Q: What does DFT (r2SCAN) give for rhombohedral Bi2CdRhO6 [R3, No. 146]?
A: The ΔE_f is -1.13 eV atom⁻¹.